DFT results

Calculations on AuS2Sb2 (space group #11) with r2SCAN+rVV10 yield a basal spacing of the crystal of 5.13 Å and a distance of closest approach between atoms of different layers of 3.40 Å.